MnPd (space group P4/mmm)
functional: r²SCAN
remark: not the ground state; doubtful: it relaxed to a cell whose proportions differ from the given one's by over 8%
cell volume (Z = 1): 30.04 Å³
volume per atom: 15.02 Å³

CuPdNiIn (space group F-43m)
functional: PET-OMat-S (machine-learned potential)
volume of the conventional unit cell: 234.1 Å³
number of atoms in the cell: 16

Zr5Hg (space group P4/mmm)
functional: r²SCAN
unit cell volume (6 atoms): 136.1 Å³

CoIr4 (space group R-3m)
functional: r²SCAN
conventional cell volume (hexagonal axes, 15 atoms): 204.9 Å³

D022 niobium trialuminide (space group I4/mmm)
functional: PET-MAD-S 1.6 (machine-learned potential)
conventional cell volume: 126.1 Å³
number of formula units Z: 2

VNiAs (space group Pnma)
functional: PBE
cell volume: 157.2 Å³
number of formula units Z: 4
volume per atom: 13.10 Å³

Si3C2Ge (space group P3m1)
functional: rev-vdW-DF2
unit cell volume (12 atoms): 166.3 Å³

AlGaSb2O8 (space group Cm)
functional: optB88-vdW
unit cell volume: 309.7 Å³
number of formula units Z: 2

InGa2AlP4 (space group C2)
functional: PBEsol
cell volume V: 343.2 Å³
number of formula units Z: 2

TiS2 (space group P42/mnm)
functional: PBEsol
unit cell volume: 113.5 Å³
number of formula units Z: 2

Y3Fe4Al2 (space group P-1)
functional: r²SCAN
unit-cell volume (18 atoms): 322.9 Å³

Ag4P2O7 (space group P1)
functional: r²SCAN
unit cell volume: 184.1 Å³
number of atoms in the cell: 13

Bi8Se3 (space group R-3m)
functional: r²SCAN+rVV10
volume of the unit cell (hexagonal axes): 1071 Å³
number of atoms in the cell: 33
volume per atom: 32.47 Å³

Cu2CdGe3S8 (space group R-3m)
functional: r²SCAN
unit cell volume (hexagonal axes, 42 atoms): 842.5 Å³

LiGaVO4 (space group C2/c)
functional: r²SCAN+U
unit cell volume (28 atoms): 283.6 Å³
volume per atom: 10.13 Å³

NaLaTc2O6 (space group Pmc21)
functional: r²SCAN+rVV10
unit cell volume (20 atoms): 238.4 Å³

In3BN4 (space group Cmc21)
functional: PBE+D3(BJ)
cell volume: 397.7 Å³
number of formula units Z: 4
volume per atom: 12.43 Å³

Zr3S (space group Cmcm)
functional: r²SCAN
cell volume V: 313.3 Å³
number of atoms in the cell: 16

Sb2S2Te (space group Cm)
functional: PET-OMat-S+D3(BJ) (machine-learned potential)
unit-cell volume: 261.1 Å³
number of formula units Z: 2

Au3Zn (space group P4/mmm)
functional: HSE06
unit-cell volume (4 atoms): 66.76 Å³

wolframite-type scandium orthotantalate
functional: PBE
volume of the unit cell: 143.1 Å³
number of formula units Z: 2

chalcopyrite CuInS2 (space group I-42d)
functional: r²SCAN
unit cell volume: 339.2 Å³
number of atoms in the cell: 16
volume per atom: 21.20 Å³

La4NiAu3 (space group Pmm2)
functional: r²SCAN
unit cell volume: 213.0 Å³
number of atoms in the cell: 8

antimony arsenide (space group C2/m)
functional: r²SCAN+rVV10
volume of the conventional unit cell: 218.7 Å³
number of formula units Z: 4